First-principles data

OFR2 predicts that Cs2AgAuCl4F2 [Fmmm] (remark: doubtful: it includes the strain energy of another functional's geometry) has a ΔEf of -1.39 eV per atom. r2SCAN meta-GGA gives YAu2Ga [R-3m] a Re(ε) at 633 nm of -12 and an ε2 at 633 nm of 8.1. r2SCAN meta-GGA gives Sc4Pt2Zn5 [P2/m] a Fermi-level DOS projected onto Sc 3d orbitals (per eV per Sc atom) of 0.87, a Fermi-level DOS projected onto Pt 5d orbitals (per eV per Pt atom) of 0.12 and a Fermi-level DOS projected onto Zn 3d orbitals (per eV per Zn atom) of 0.008. HISS predicts that ZrTiPt [Imma] has a theoretical band-gap energy of 0.00 eV. r2SCAN meta-GGA predicts that MnFeRu4Sn2 [P4/mmm] has a density ρ of 10.50 g/cm^3, an energy relative to the most stable decomposition products of 14 meV atom⁻¹, a cohesive energy of 5.10 eV per atom and a total DOS at the Fermi energy of 0.45 per eV per atom. r2SCAN meta-GGA gives SrPdGa6 [P4/mmm] (remark: metallic, and in good metals electrons carry most of the heat) a Pugh's ratio B/G of 2.37, a P-wave velocity VP of 4.15 km/s, a speed of sound (transverse waves) of 2.16 km/s, a vm of 2.41 km/s, a Debye temp. of 268 K and a κ_min of 0.65 W/(m·K). r2SCAN meta-GGA predicts that LaPtZn3 [Cmcm] has a minimum Pt–Zn interatomic distance of 2.50 Å, a Zn–Zn nearest-neighbor distance of 2.55 Å and a minimum La–Pt interatomic distance of 3.02 Å. r2SCAN meta-GGA gives Ba3BiTe2O9 [P-3m1] a reflectance at 450 nm of 20 %, a reflectance at 550 nm of 15 %, a reflectance at 633 nm of 14 % and a reflectance at 650 nm of 15 %. r2SCAN meta-GGA gives PaPd6Tl [P4/mmm] a theoretical band-gap energy of 0.00 eV. r2SCAN shifted to the HSE06 gap predicts that SrCu2SiS4 [I-42m] has a refractive index n (λ → ∞) of 2.43, an optical permittivity ε_opt of 5.93, a real part of the complex refractive index at 589 nm of 2.57, a long-wavelength Δn of 0.166, a birefringence (λ = 589 nm) of 0.204 and a lowest photon energy with direct absorption coefficient α_dir ≥ 1 μm⁻¹ of 3.23 eV. r2SCAN meta-GGA predicts that Y2Ni5C3 [P4/mbm] has an imaginary part of the dielectric constant due to interband transitions at 0.5 eV of 57, an imaginary part of the dielectric constant due to interband transitions at 0.75 eV of 39, an imaginary part of the dielectric constant due to interband transitions at 1 eV of 26, an imaginary part of the dielectric constant due to interband transitions at 1.25 eV of 27, an imaginary part of the dielectric constant due to interband transitions at 1.5 eV of 25 and an imaginary part of the dielectric constant due to interband transitions at 2 eV of 13. r2SCAN+U gives layered LiCrO2 [R-3m] (absolute temperature 300 K) a median group velocity vg of the heat carriers in the direction of maximum thermal conductivity of 4.0 km/s and a median phonon scattering time for heat-carrying modes in the direction of best heat conduction of 3.5 ps. r2SCAN meta-GGA predicts that BaPtTeO6 [P312] has a Ba-projected mean phonon frequency of 96 cm⁻¹, a Pt-projected mean phonon frequency of 198 cm⁻¹, a Te-projected mean phonon frequency of 253 cm⁻¹ and an O-projected mean phonon frequency of 464 cm⁻¹. r2SCAN+rVV10 with HSE06 band edges gives Al on Zn's site in ZnBeTe2 [Pmn21] a transition level ε(+1/-1) measured from the VBM of 1.96 eV and a transition level ε(+1/-1) measured down from the CBM of 0.61 eV. r2SCAN+rVV10 with HSE06 band edges predicts that a Fd-3m Si(111)/Fm-3m ThO2(111) stack has a VBO (film − the substrate) of 4.27 eV and a CBO (film − the substrate) of -0.643 eV. r2SCAN+rVV10 predicts that Hf2S5 [Pmma] has a density ρ of 5.69 g/cm^3, an energy relative to the most stable decomposition products of 10 meV atom⁻¹ and a cohesive energy of 5.67 eV per atom. r2SCAN+D3(BJ) predicts that Ti3Mo2 [I4/mmm] has a volume per atom of 15.9 A^3/atom. r2SCAN+rVV10 predicts that La8Sn4O3 [Pmm2] (remark: the magnetic order is undecided) has a net magnetic moment μ of 0.06 μB per atom. r2SCAN+rVV10 predicts that RbNaAt2 [R-3m] has a ΔEf of -1.37 eV per atom. DFT (PBEsol) gives Ca5GeSi2 [I4/mcm] a modulus of elasticity in shear of 29 GPa and a Young's modulus of 71 GPa. r2SCAN meta-GGA gives CuSeS [P213] an EFG Vzz (Cu) of 0.53 ×10²¹ V/m², an asymmetry parameter of the electric field gradient at Cu of 0.00, a magnitude of the Cu quadrupole coupling constant of 2.84 MHz, a position of the highest-frequency peak in the copper NQR spectrum of 1.42 MHz, an EFG Vzz (Se) of 41.9 ×10²¹ V/m² and an asymmetry parameter of the electric field gradient at Se of 0.00. r2SCAN+rVV10 gives Ce4Te3 [I-43d] a net magnetic moment μ of 0.00 μB per atom. r2SCAN meta-GGA predicts that Y3In [Pm-3m] has a bare plasma frequency ωpl of 2.63 eV, a vF,rms of 3.37 ×10⁵ m/s, a product of resistivity and mean free path of 27.2 ×10⁻¹⁶ Ω m² and a current spin polarization of 17 %. HSE06+SOC gives holes in PbMgF6 [R-3] (remark: The holes are so heavy that they may hop rather than move in bands, which the calculation assumes) a Seebeck coefficient at 900 K and a carrier concentration of 1e+18 cm⁻³ of 937 uV/K, a Seebeck coefficient at 900 K and a carrier concentration of 1e+19 cm⁻³ of 738 uV/K, a Seebeck coefficient at 900 K and a carrier concentration of 1e+20 cm⁻³ of 540 uV/K and a Seebeck coefficient at 900 K and a carrier concentration of 1e+21 cm⁻³ of 342 uV/K.